{"formula": "orthorhombic hafnium titanium carbide HfTi₂C₃", "sg": "Immm", "xc": "r2SCAN", "energy above the convex hull [meV atom⁻¹]": 49, "atomisation energy per atom [eV per atom]": 7.40, "electronic density of states at the Fermi level N(E_F) [per eV per atom]": 0.13, "bare Sommerfeld coefficient [mJ/(mol K²)]": 1.86, "density ρ [g/cc]": 7.83, "ΔH_f (incl. SOC) [eV per atom]": -0.968}
{"formula": "clinopyroxene NaScGe₂O₆", "xc": "r2SCAN", "constant-volume heat capacity (Cv, 50 K) [J/(mol K)]": 27, "constant-volume heat capacity (Cv, 100 K) [J/(mol K)]": 79, "constant-volume heat capacity (Cv, 200 K) [J/(mol K)]": 148, "constant-volume heat capacity (Cv, 298 K) [J/(mol K)]": 185, "constant-volume heat capacity (Cv, 600 K) [J/(mol K)]": 227, "constant-volume heat capacity (Cv, 1000 K) [J/(mol K)]": 241}